Simulation summary

Within HSE06+BSE, Cs2PdH4 (space group P42/mnm) is found to have a lowest bright exciton energy of 3.075 eV.

SrB2PtO6 (space group R-3) ((11-20) biaxial strain, ε = +3%) was studied in HSE06+BSE, where its lowest bright exciton energy equals 3.408 eV.